Simulation summary

Q: What does r²SCAN shifted to the HSE06 gap give for Mn3Rh2Se8 in C2/m?
A: The calculated onset above band gap is 0.24 eV, the onset of direct absorption at 10 per μm is 1.15 eV, the direct absorption at 589 nm is 51 per μm and the efficiency of an ideal solar cell 0.5 μm thick by direct absorption is 15.6 %.

Task: estimate the r²SCAN shifted to the HSE06 gap result for Ca2MnN3 in Cmce.
Answer: calculated onset above band gap 0.04 eV, onset of direct absorption at 10 per μm 2.19 eV, direct absorption at 589 nm 8.6 per μm and efficiency of an ideal solar cell 0.5 μm thick by direct absorption 25.4 %

Task: estimate the r²SCAN shifted to the HSE06 gap result for Na3Rh3PuS8 in R-3m.
Answer: calculated onset above band gap 0.45 eV, onset of direct absorption at 10 per μm 2.55 eV, direct absorption at 589 nm 0.64 per μm and efficiency of an ideal solar cell 0.5 μm thick by direct absorption 18.7 %

Q: What does r²SCAN+rVV10 shifted to the HSE06 gap give for AcSeS in P21/c?
A: The calculated onset above band gap is 1.34 eV, the onset of direct absorption at 10 per μm is 2.13 eV, the direct absorption at 589 nm is 2.0 per μm and the efficiency of an ideal solar cell 0.5 μm thick by direct absorption is 5.0 %.

Q: What does r²SCAN+rVV10 shifted to the HSE06 gap give for KAgPuSe3 in Cmcm?
A: The calculated onset above band gap is 0.32 eV, the onset of direct absorption at 10 per μm is 1.47 eV, the direct absorption at 589 nm is 24 per μm and the efficiency of an ideal solar cell 0.5 μm thick by direct absorption is 22.4 %.

Task: estimate the r²SCAN shifted to the HSE06 gap result for In12Ga4Ir2O15 in Pnn2.
Answer: calculated onset above band gap 0.13 eV, onset of direct absorption at 10 per μm 2.94 eV, direct absorption at 589 nm 0.00 per μm and efficiency of an ideal solar cell 0.5 μm thick by direct absorption 11.8 %

Task: estimate the r²SCAN shifted to the HSE06 gap result for SmZn3P3 in P63/mmc (remark: 4f levels left out).
Answer: calculated onset above band gap 1.38 eV, onset of direct absorption at 10 per μm 2.14 eV, direct absorption at 589 nm 7.7 per μm and efficiency of an ideal solar cell 0.5 μm thick by direct absorption 4.2 %

Q: What does r²SCAN shifted to the HSE06 gap + SOC give for Fr2AgBi in Cmcm?
A: The calculated onset above band gap is 0.46 eV, the onset of direct absorption at 10 per μm is 1.68 eV, the direct absorption at 589 nm is 27 per μm and the efficiency of an ideal solar cell 0.5 μm thick by direct absorption is 18.0 %.

Q: What does r²SCAN shifted to the HSE06 gap give for Na6OsO6 in R-3?
A: The calculated onset above band gap is 0.02 eV, the onset of direct absorption at 10 per μm is 1.51 eV and the direct absorption at 589 nm is 0.00 per μm.

Task: estimate the r²SCAN shifted to the HSE06 gap result for YHS in P-6m2.
Answer: calculated onset above band gap 0.57 eV, onset of direct absorption at 10 per μm 3.98 eV, direct absorption at 589 nm 0.00 per μm and efficiency of an ideal solar cell 0.5 μm thick by direct absorption 3.0 %

Q: What does r²SCAN shifted to the HSE06 gap give for CdZn4Se5 in P3m1?
A: The calculated onset above band gap is 0.17 eV, the onset of direct absorption at 10 per μm is 3.61 eV, the direct absorption at 589 nm is 1.2 per μm and the efficiency of an ideal solar cell 0.5 μm thick by direct absorption is 20.6 %.

Q: What does r²SCAN+rVV10 shifted to the HSE06 gap give for W3MoS8 in P-6m2?
A: The calculated onset above band gap is 0.83 eV, the onset of direct absorption at 10 per μm is 2.33 eV, the direct absorption at 589 nm is 0.32 per μm and the efficiency of an ideal solar cell 0.5 μm thick by direct absorption is 11.6 %.

Task: estimate the r²SCAN+U shifted to the HSE06 gap result for RbNa2CrO4 in I-42m.
Answer: calculated onset above band gap 1.76 eV, onset of direct absorption at 10 per μm 4.24 eV, direct absorption at 589 nm 0.00 per μm and efficiency of an ideal solar cell 0.5 μm thick by direct absorption 0.5 %

Task: estimate the r²SCAN+rVV10 shifted to the HSE06 gap result for BaGd2S4 in Pnma.
Answer: calculated onset above band gap 0.58 eV, onset of direct absorption at 10 per μm 3.78 eV, direct absorption at 589 nm 0.00 per μm and efficiency of an ideal solar cell 0.5 μm thick by direct absorption 3.2 %

Q: What does r²SCAN shifted to the HSE06 gap give for KCuF6 in C2/m?
A: The calculated onset above band gap is 0.26 eV, the onset of direct absorption at 10 per μm is 2.96 eV, the direct absorption at 589 nm is 0.00 per μm and the efficiency of an ideal solar cell 0.5 μm thick by direct absorption is 7.7 %.

Q: What does r²SCAN shifted to the HSE06 gap give for Ba2CuHgO4 in P4/mmm?
A: The calculated onset above band gap is 0.89 eV, the onset of direct absorption at 10 per μm is 2.51 eV, the direct absorption at 589 nm is 0.00 per μm and the efficiency of an ideal solar cell 0.5 μm thick by direct absorption is 7.2 %.